Calculated properties

According to r2SCAN+rVV10, BaSr5As4 [C2/m] has an elastic modulus c44 of 20.7 GPa, an elastic modulus c55 of 7.6 GPa, an elastic modulus c66 of 28.5 GPa, an elastic modulus c15 of 3.5 GPa, an elastic modulus c25 of -1.2 GPa and an elastic modulus c35 of 1.2 GPa.
According to r2SCAN with HSE06 band edges, Sr on Y's site in Sr2YAg5S6 [C2/m] (in the growth that favours it most) has a defect formation energy ΔHD,q (q = 0, EF = EV) of 0.88 eV and a defect formation energy ΔHD,q (q = -1, EF = EV) of 0.94 eV.